{"formula": "Sr2TeBr2", "sg": "P-3m1", "case": "(11-20) surface, 4.7 Å film", "xc": "DFT-r2SCAN", "VBM depth below vacuum [eV]": 5.40}
{"formula": "Mg4TiN4", "sg": "P-1", "case": "(-221) surface, ending in MgN (out of Mg4TiN4) over Mg3TiN3 (out of Mg4TiN4) and Mg4TiN4, from the bulk band edges", "xc": "DFT-r2SCAN", "VBM depth below vacuum [eV]": 4.66}